NaGeS2 (P2/m) by DFT-r2SCAN => electrons per atom (filled shells, Ge 4s) 1.3, band centre from the valence band top (filled shells, Ge 4s) -9.56 eV, electrons per atom (filled shells, Ge 4p) 2.3, electrons per atom (filled shells, S 3p) 4.7, band centre from the valence band top (filled shells, S 3p) -2.28 eV